[r²SCAN+rVV10] a-ZnGeSnOx (Zn:Ge:Sn = 46:29:25) (remark: a learned potential made the glass): electronic dielectric constant = 3.87, static dielectric constant = 12.7
[r²SCAN+rVV10] SiSrZrOxNy glass (Si:Sr:Zr = 51:30:19, O:N = 81:19) (remark: a learned potential made the glass): electronic dielectric constant = 3.21, static dielectric constant = 10.8
[r²SCAN+rVV10] Ge0.35Te0.15S0.5 glass (remark: a learned potential made the glass): electronic dielectric constant = 6.37, static dielectric constant = 10.6
[r²SCAN+rVV10] Al0.65Hf0.35O1.675 glass (remark: a learned potential made the glass): electronic dielectric constant = 3.42, static dielectric constant = 12.5